Simulation summary

orthorhombic CoIrGa₆ (Pmn2₁, No. 31)
functional: revPBE
conventional cell volume (16 atoms): 281.2 Å³